Computed values

At the HISS level, Zr4N2TeSe (P-6m2) shows a cell volume of 132.0 Å³ and a number of formula units Z of 1.

According to SevenNet-0 (machine-learned potential), RbKGeF6 (P3m1) has a unit-cell volume of 146.3 Å³ and a number of formula units Z of 1.

At the GGA-PBEsol level, La4Al3FeC4N4 (I-42m) shows a cell volume (Z = 2) of 412.7 Å³.

According to HSE, Na2TeO3 (P-3) has a unit-cell volume (12 atoms) of 184.9 Å³.

At the r²SCAN level, Sr3PbSe4 (Pmmm) shows a unit cell volume (8 atoms) of 244.6 Å³.

According to GGA-PBE, lonsdaleite Si has a cell volume V of 81.70 Å³, a number of atoms in the cell of 4 and a volume per atom of 20.42 Å³.

At the HSE level, Sn4STe3 (C2/m) shows a unit cell volume of 480.3 Å³ and a number of formula units Z of 2.

According to GGA-PBEsol, Hf4CB3 (Pm-3m) has a cell volume V (Z = 1) of 106.2 Å³.